1. Ta4Fe6O19 (P-31m): HSE06 conventional cell volume (29 atoms) 429.2 Å³, volume per atom 14.80 Å³
2. ZrAg2Cs2Te4 (C222): HSE06 volume of the unit cell (Z = 2) 684.7 Å³, volume per atom 38.04 Å³
3. GaMg2PN4 (Pc): vdW-DF-cx cell volume 178.1 Å³, number of atoms in the cell 16, volume per atom 11.13 Å³
4. CaCs2I3Cl (Immm): PBEsol volume of the unit cell (14 atoms) 621.3 Å³